HSE06 predicts that Ag₂Ni₂CoRh (P1) (remark: another spin order may be lower) has a net magnetic moment of 4.73 μB/formula unit.

r2SCAN gives In₇Rh₂Nd (P4/mmm) (remark: 4f moments left out) a magnetic moment per formula unit of 0.00 μB.

r2SCAN predicts that Cu2CdSiSe4 (Pmn21) has a total spin moment per formula unit of 0.00 μB.

r2SCAN predicts that Sr2MoO5 (P4mm) has a magnetic moment of 0.00 μB per formula unit.

r2SCAN predicts that Ga₅Mn₂ (P4/mbm) (remark: the magnetic order is undecided) has a magnetic moment of 5.13 μB per formula unit.

r2SCAN gives IrCuAl3 (P3m1) a net magnetic moment of 0.00 μB per formula unit.

r2SCAN gives InTh₂ (P6₃/mmc) (remark: the magnetic order is undecided) a total magnetic moment of 0.43 μB per formula unit.

rev-vdW-DF2 gives Ta2Te3 (C2/m) a total magnetic moment of 0.00 μB/formula unit.

HSE06 gives Cu2Sb-type AlMnGe a net moment per formula unit of 3.57 μB.

r2SCAN+D4 gives Lu2C3Cl2 (I4/mmm) a total spin moment of 0.00 μB per formula unit.

PBEsol predicts that Pt4Mn3Al (Im-3m) (remark: not the ground state) has a net magnetic moment of 12.98 μB per formula unit.

r2SCAN predicts that AlBaNaH₆ (F-43m) has a total magnetic moment per formula unit of 0.00 μB.